Computed values

When CdMg3S3Se (Pmm2) is calculated with SevenNet-l3i5+D3(BJ) (machine-learned potential), the lowest optical phonon at the zone centre (negative if imaginary) is 48.70 cm⁻¹.

We ran r2SCAN+U on Sr₆Ni₅O₁₅ (R32) and found that its nearest neighbours (Ni–O) is 1.82 Å and its nearest neighbours (Sr–O) is 2.43 Å.

When NiZn on β-Ga2O3(-201) is calculated with r2SCAN, the interface energy is 1.60 J/m².

We ran r2SCAN with HSE06 band edges on Mg on La's site in La2Zr2O7 (Fd-3m) (in the growth that favours it most) (remark: further charges may be stable) and found that its formation energy with Fermi level in mid gap is 0.51 eV.

When Y3Ir2Ga9 (Immm) is calculated with r2SCAN, the formation energy is -0.69 eV per atom.

We ran r2SCAN+rVV10 with HSE06 band edges on C substituting for Bi in Ba₂MgBi₂ (Cmc2₁) (Wyckoff position 4a (0, 0.17, 0.73)) and found that its unpaired electrons (charge 0) is 1 and its unpaired electrons (charge -1) is 0.00.

When NiAl (nickel monoaluminide) (P2₁3) is calculated with r2SCAN, the states at the Fermi level is 0.27 per eV per atom.

We ran r2SCAN on MgZr(SO₄)₃ (R3c) (remark: signs depend on the cell's orientation) and found that its electrons' part of the Pockels coefficient (r13) is -0.46 pm/V, its electrons' part of the Pockels coefficient (r22) is -0.55 pm/V, its electrons' part of the Pockels coefficient (r33) is 0.84 pm/V and its electrons' part of the Pockels coefficient (r51) is -0.48 pm/V.

We ran r2SCAN+rVV10 on K2Ag2HfS4 (C222) and found that its electron mass (along b) is 0.39 m_e, its electron mass (along a) is 0.40 m_e and its electron mass (along c) is 0.47 m_e.

We ran r2SCAN on ScMgIr₄Ga₂ (P4/mmm) and found that its absorption of a small sphere in water (400 to 700 nm) is 14 μm²/μm³ and its absorption of a small sphere in water (700 to 1350 nm) is 6.5 μm²/μm³.

We ran HSE06 on CrVO₃ (P1) and found that its calculated band gap is 2.52 eV.

When the (110) surface of CaGe4O9 (C2) is calculated with r2SCAN (remark: may be polar), the surface energy is 1.22 J/m².